Simulation summary

Q: What does r2SCAN+rVV10 give for tetragonal lithium silver gallium telluride LiAgGa2Te4 [I-4, no. 82]?
A: The per-axis rms displacement of Li atoms from equilibrium at 298 K is 0.169 Å, the per-axis rms displacement of Ag atoms from equilibrium at 298 K is 0.167 Å, the per-axis rms displacement of Ga atoms from equilibrium at 298 K is 0.124 Å and the per-axis rms displacement of Te atoms from equilibrium at 298 K is 0.126 Å.

Q: What does r²SCAN give for hexagonal intermetallic WRu7 [P-6m2, no. 187]?
A: The per-axis rms displacement of W atoms from equilibrium at 298 K is 0.049 Å and the per-axis rms displacement of Ru atoms from equilibrium at 298 K is 0.049 Å.

Q: What does r²SCAN give for LiSrBO3 [P21/c]?
A: The per-axis rms displacement of Li atoms from equilibrium at 298 K is 0.110 Å, the per-axis rms displacement of Sr atoms from equilibrium at 298 K is 0.084 Å, the per-axis rms displacement of B atoms from equilibrium at 298 K is 0.081 Å and the per-axis rms displacement of O atoms from equilibrium at 298 K is 0.097 Å.

Task: estimate the r²SCAN result for monoclinic calcium zinc oxide Ca5ZnO6 [C2/m, no. 12].
Answer: per-axis rms displacement of Ca atoms from equilibrium at 298 K 0.073 Å, per-axis rms displacement of Zn atoms from equilibrium at 298 K 0.151 Å and per-axis rms displacement of O atoms from equilibrium at 298 K 0.089 Å

Task: estimate the r²SCAN result for monoclinic zinc molybdenum oxide ZnMoO4 [P2_1/c, no. 14].
Answer: per-axis rms displacement of Zn atoms from equilibrium at 298 K 0.107 Å, per-axis rms displacement of Mo atoms from equilibrium at 298 K 0.100 Å and per-axis rms displacement of O atoms from equilibrium at 298 K 0.131 Å

Task: estimate the r²SCAN result for cubic Al6Ca4O12S [I-43m, no. 217].
Answer: per-axis rms displacement of Ca atoms from equilibrium at 298 K 0.104 Å, per-axis rms displacement of Al atoms from equilibrium at 298 K 0.081 Å, per-axis rms displacement of O atoms from equilibrium at 298 K 0.107 Å and per-axis rms displacement of S atoms from equilibrium at 298 K 0.110 Å

Q: What does r2SCAN+U give for FeTiTaO6 [P42nm]?
A: The per-axis rms displacement of Fe atoms from equilibrium at 298 K is 0.067 Å, the per-axis rms displacement of Ti atoms from equilibrium at 298 K is 0.079 Å, the per-axis rms displacement of Ta atoms from equilibrium at 298 K is 0.069 Å and the per-axis rms displacement of O atoms from equilibrium at 298 K is 0.071 Å.

Task: estimate the r²SCAN result for 12R-AlCs2F6Na.
Answer: per-axis rms displacement of Cs atoms from equilibrium at 298 K 0.120 Å, per-axis rms displacement of Na atoms from equilibrium at 298 K 0.115 Å, per-axis rms displacement of Al atoms from equilibrium at 298 K 0.093 Å and per-axis rms displacement of F atoms from equilibrium at 298 K 0.121 Å

Task: estimate the r²SCAN result for cubic tantalum nickel carbide Ta4Ni2C [Fd-3m, no. 227].
Answer: per-axis rms displacement of Ta atoms from equilibrium at 298 K 0.058 Å, per-axis rms displacement of Ni atoms from equilibrium at 298 K 0.071 Å and per-axis rms displacement of C atoms from equilibrium at 298 K 0.060 Å

Task: estimate the r²SCAN result for monoclinic gold chromium sulfide AuCrS4 [P2/m, no. 10].
Answer: per-axis rms displacement of Au atoms from equilibrium at 298 K 0.083 Å, per-axis rms displacement of Cr atoms from equilibrium at 298 K 0.075 Å and per-axis rms displacement of S atoms from equilibrium at 298 K 0.086 Å

Task: estimate the r²SCAN result for trigonal yttrium scandium nitride Y2ScN3 [P-3m1, no. 164].
Answer: per-axis rms displacement of Y atoms from equilibrium at 298 K 0.056 Å, per-axis rms displacement of Sc atoms from equilibrium at 298 K 0.069 Å and per-axis rms displacement of N atoms from equilibrium at 298 K 0.068 Å

Task: estimate the r2SCAN+rVV10 result for tetragonal silver indium gallium telluride Ag2InGaTe4 [I-4, no. 82].
Answer: per-axis rms displacement of Ag atoms from equilibrium at 298 K 0.178 Å, per-axis rms displacement of In atoms from equilibrium at 298 K 0.133 Å, per-axis rms displacement of Ga atoms from equilibrium at 298 K 0.126 Å and per-axis rms displacement of Te atoms from equilibrium at 298 K 0.131 Å

Q: What does r²SCAN give for L12 Co3V?
A: The per-axis rms displacement of V atoms from equilibrium at 298 K is 0.071 Å and the per-axis rms displacement of Co atoms from equilibrium at 298 K is 0.067 Å.

Task: estimate the r²SCAN result for face-centered cubic Rh.
Answer: per-axis rms displacement of Rh atoms from equilibrium at 298 K 0.059 Å

Task: estimate the r²SCAN result for tetragonal O7S3Si2Sm4 [I4_1/amd, no. 141].
Answer: per-axis rms displacement of Sm atoms from equilibrium at 298 K 0.078 Å, per-axis rms displacement of Si atoms from equilibrium at 298 K 0.066 Å, per-axis rms displacement of O atoms from equilibrium at 298 K 0.089 Å and per-axis rms displacement of S atoms from equilibrium at 298 K 0.103 Å

Task: estimate the r2SCAN+rVV10 result for orthorhombic BaBrI [Pnma, no. 62].
Answer: per-axis rms displacement of Ba atoms from equilibrium at 298 K 0.123 Å, per-axis rms displacement of I atoms from equilibrium at 298 K 0.131 Å and per-axis rms displacement of Br atoms from equilibrium at 298 K 0.126 Å